Calculated properties

strontium orthogermanate in No. 14 / a fit to the RPA's screening (on r2SCAN's bands) / inverse screening length μ 1.40 Å⁻¹
CsPrS$_2$ in No. 166 / a fit to the RPA's screening (on r2SCAN's bands) / inverse screening length μ 1.21 Å⁻¹
Rb$_2$Ga$_2$B$_2$P$_4$O$_{16}$(OH)$_2$ in No. 2 / a fit to the RPA's screening (on r2SCAN's bands) / inverse screening length μ 1.43 Å⁻¹
zinc-blende CdTe in F-43m / a fit to the RPA's screening (on r2SCAN's bands) / inverse screening length μ 1.14 Å⁻¹
tin tungstate in No. 33 / a fit to the RPA's screening (on r2SCAN's bands) / inverse screening length μ 1.32 Å⁻¹
ThGe$_4$S$_6$ in No. 2 / a fit to the RPA's screening (on r2SCAN's bands) / inverse screening length μ 1.21 Å⁻¹
Na$_2$Mg$_2$O$_3$ in No. 14 / a fit to the RPA's screening (on r2SCAN's bands) / inverse screening length μ 1.27 Å⁻¹
La3BiSe6 in Pnnm / a fit to the RPA's screening (on r2SCAN's bands) / inverse screening length μ 1.24 Å⁻¹
BaWTeO$_5$F$_2$ in No. 14 / a fit to the RPA's screening (on r2SCAN's bands) / inverse screening length μ 1.33 Å⁻¹